DFT results

| Crystal | Symmetry | Method | Remark | Result |
|---|---|---|---|---|
| CsRb3Co2O4 | #38 | r²SCAN+rVV10 | another spin order may be lower | magnetic moment per formula unit 6.0 μB |
| Cr2AlC | #166 | r2SCAN | - | total spin moment 0.00 μB per formula unit |
| Na5BrCl4 | #139 | r2SCAN | - | total magnetic moment per formula unit 0.00 Bohr magnetons |
| Sr2RuZnO6 | #87 | r²SCAN+D3(BJ)-ATM | - | total magnetic moment 2.0 μB per formula unit |
| KI7O18 | P3 | r²SCAN+rVV10 | - | net magnetic moment 0.00 μB per formula unit |
| Dy2CuAu | Fm-3m | PBEsol+U | another spin order may be lower | total magnetic moment 9.80 μB/formula unit |
| Sr2MgMn2As2O2 | #139 | r2SCAN | - | net moment per formula unit 0.00 μB |
| Ca4Zr4TiGe7O28 | #1 | r2SCAN | - | total spin moment per formula unit 0.00 μB |
| TaGeSb | #129 | r2SCAN | - | net moment per formula unit 0.00 μB |
| ZrTiNi2Si2 | #31 | r2SCAN | - | total magnetic moment per formula unit 0.00 μB |
| BaB2O4 | #58 | r2SCAN | - | net magnetic moment 0.00 μB/formula unit |
| Hf3Cd | #160 | r2SCAN | - | net magnetisation 0.00 μB per formula unit |
| MnCoPd2 | #47 | PBE | another spin order may be lower | net moment per formula unit 6.34 μB |
| GdYbV2O8 | #119 | r2SCAN | - | net magnetic moment 0.00 μB per formula unit |
| ZrTe4 | #11 | r2SCAN | - | magnetic moment 0.00 μB per formula unit |
| Li3(SO4)I | #186 | r2SCAN | - | net moment per formula unit 0.00 μB |